Simulation summary

Q: What does DFT (r2SCAN) give for trigonal Pt2YbSr2 (P-3m1)?
A: The volume of the conventional unit cell (Z = 1) is 137.9 Å³.

Q: What does DFT (PBEsol) give for monoclinic Pt3Ti2Zr2Si5 (C2)?
A: The unit cell volume (Z = 2) is 377.2 Å³ and the volume per atom is 15.72 Å³.

Task: estimate the PET-OMAD-S (machine-learned potential) result for BeHg3S4 (P-43m).
Answer: unit cell volume (8 atoms) 175.0 Å³

Q: What does DFT (PBEsol) give for MnFe3Co2 (Cmmm)?
A: The unit-cell volume (Z = 2) is 131.8 Å³.

Q: What does DFT (r2SCAN) give for trigonal CdMgLi (P3m1)?
A: The unit cell volume (3 atoms) is 58.50 Å³.

Q: What does HSE06+D3 give for rhombohedral Ga2TeSe (R3m)?
A: The cell volume V (hexagonal axes) is 312.7 Å³ and the number of formula units Z is 3.

Task: estimate the PET-OMat-S (machine-learned potential) result for trigonal Al2GaYN4 (P3m1).
Answer: unit cell volume (8 atoms) 101.5 Å³

Task: estimate the PET-OMat-S (machine-learned potential) result for Pd3Ir2PtGe3 (Pm).
Answer: unit-cell volume 139.3 Å³ and number of formula units Z 1